DFT results

optPBE-vdW gives LuTaO4 (Cmc2_1) a volume of the unit cell (Z = 4) of 321.9 Å³.